First-principles data

With r2SCAN, we obtain for Y2MoCoSi2C (Cm) a volume of 16.5 Å^3/atom. Calculations on a S_F center in cubic perovskite caesium calcium fluoride with r2SCAN with HSE06 band edges (remark: further charges may be stable) yield a (+2/+3) defect level above the top of the valence band of 1.80 eV, a (+2/+3) defect level below the bottom of the conduction band of 7.44 eV, a (+1/+2) defect level above the top of the valence band of 2.49 eV, a (+1/+2) defect level below the bottom of the conduction band of 6.75 eV, a (0/+1) defect level above the top of the valence band of 3.25 eV and a (0/+1) defect level below the bottom of the conduction band of 5.99 eV. Calculations on InP(100) [F-43m] with a Li3TaO4(001) [C2/c] overlayer with r2SCAN+rVV10 yield an interfacial work of separation of 0.898 J/m2, a shortest interfacial contact distance of 2.14 Å and an interfacial dipole shift of -0.166 eV. Calculations on electrons in Ba3TiS5 (I4/mcm) with r2SCAN+SOC yield a thermopower at 300 K for a doping level of 1e+18 cm⁻³ of -635 μV K⁻¹, a thermopower at 300 K for a doping level of 1e+19 cm⁻³ of -438 μV K⁻¹, a thermopower at 300 K for a doping level of 1e+20 cm⁻³ of -251 μV K⁻¹ and a thermopower at 300 K for a doping level of 1e+21 cm⁻³ of -88 μV K⁻¹. Calculations on KNi(SeO4)2 (P-1) with r2SCAN+U yield a band gap pressure coefficient of 27.3 meV/GPa, a calculated ∂E_g/∂(ln V) of -0.73 eV, a calculated direct-gap volume deformation potential a_V of -0.68 eV, a logarithmic derivative of the magnetic moment with respect to volume of 0.84 and a bulk modulus of elasticity of 26.7 GPa. With r2SCAN+SOC, we obtain for positive charge carriers (holes) in Rb2C6O4Br2·2H2O (P21/c) (remark: The undoped crystal's own electrons and holes change the coefficient by 10 μV/K or more up to 10¹⁸ per cm³ at 900 K, and the second set's often at heavier doping and lower temperature too. Those values hang on the gap, and on giving electrons and holes the same relaxation time. r2SCAN usually makes a gap too narrow. HSE06 gives these bands a gap of 2.29 eV) a thermopower at 300 K for a doping level of 1e+18 cm⁻³ of 742 μV K⁻¹, a thermopower at 300 K for a doping level of 1e+19 cm⁻³ of 544 μV K⁻¹, a thermopower at 300 K for a doping level of 1e+20 cm⁻³ of 345 μV K⁻¹ and a thermopower at 300 K for a doping level of 1e+21 cm⁻³ of 143 μV K⁻¹. Calculations on Mn3Cr2Te8 (P-3m1) with r2SCAN+SOC yield a magnetocrystalline anisotropy coefficient of 2.87 MJ/m³, a magnetocrystalline anisotropy (MCA) of 1.2 meV per magnetic atom, an anisotropy field of 12 T, a κ (magnetic hardness) of 3.23, a theoretical maximum energy product of 69 kJ/m³ and a spin contribution to the magnetization of 0.59 T. With vdW-DF-cx, we obtain for auric chloride (P21/c) a formation enthalpy of -0.38 eV atom⁻¹. Experimentally, it has a formation enthalpy of -117.6 kJ/mol (298.15 K).